DFT results

According to PET-OMat-S (machine-learned potential), ZnRhSb (F$\bar{4}$3m) has a lowest zone-center optical phonon frequency (negative if imaginary) of 135.8 cm^-1.
At the r²SCAN level, Ni$_2$PdVGe$_2$ (P4mm) shows a lowest zone-center optical phonon frequency (negative if imaginary) of 97.05 cm^-1.
At the r²SCAN level, Ag$_5$Ni$_2$ (C2/m) shows a lowest zone-center optical phonon frequency (negative if imaginary) of 74.52 cm^-1.
At the r²SCAN level, InScSe$_2$ (Amm2) shows a lowest zone-center optical phonon frequency (negative if imaginary) of 63.30 cm^-1.
At the r²SCAN level, Bi$_2$Ru$_2$ZrHf (P$\bar{4}$m2) (fixed HfZrRu$_2$Sb$_2$ cell) shows a lowest zone-center optical phonon frequency (negative if imaginary) of 77.63 cm^-1.
According to HSE, VNi5 (P-62m) has a lowest zone-center optical phonon frequency (negative if imaginary) of 141.2 cm^-1.
At the SevenNet-0 (machine-learned potential) level, Ru$_3$VB (Pm$\bar{3}$m) shows a lowest zone-center optical phonon frequency (negative if imaginary) of 73.16 cm^-1.
According to PET-MAD-S 1.6 (machine-learned potential), ScZrN (P-6m2) (-1.5% biaxial strain in the (11-20) plane) has a lowest zone-center optical phonon frequency (negative if imaginary) of 71.65 cm^-1.
According to PBEsol+D3(BJ), HgMgS$_2$ (R$\bar{3}$m) has a lowest zone-center optical phonon frequency (negative if imaginary) of 79.39 cm^-1, a ⟨ε$_∞$⟩ of 6.245, a direction-averaged n(0) of 2.499 and a birefringence Δn (n$_e$ − n$_o$) of 0.940.
According to r²SCAN, AlGa$_4$AsP$_4$ (R3m) has a lowest zone-center optical phonon frequency (negative if imaginary) of 53.71 cm^-1, a directionally averaged lattice thermal conductivity κ$_L$ at 300 K of 37.43 W/(m·K), a κ$_{ph}$(300 K) perpendicular to the c axis of 43.82 W/(m·K) and a Tr(κ$_L$)/3 at 300 K with zero isotopic mass variance of 38.51 W/(m·K).
At the r²SCAN level, Ca$_3$MgO$_4$ (Cmmm) shows a lowest zone-center optical phonon frequency (negative if imaginary) of 129.3 cm^-1, a directionally averaged lattice thermal conductivity κ$_L$ at 300 K of 7.894 W/(m·K) and a Tr(κ$_L$)/3 at 300 K with zero isotopic mass variance of 7.976 W/(m·K).
According to PET-OMAD-S (machine-learned potential), ZrHf$_2$Mg$_2$ (I4/mmm) has a lowest zone-center optical phonon frequency (negative if imaginary) of 68.68 cm^-1.